We ran PBE on BaMgSn₅ [Cc] and found that its total magnetic moment per formula unit is 0.00 μB. When BaNNbO₂ [P4mm] is calculated with HSE06, the total magnetic moment per formula unit is 0.00 μB.